| Formula | Space group | System | Theory | First-shell H bond distance (max.) [Å] | Dilatation ΔV/V [%] |
|---|---|---|---|---|---|
| C6H3Cl3 | C2/c, No. 15 | at p = 2 GPa | HSE06+D3 | 1.080 | -14.43 |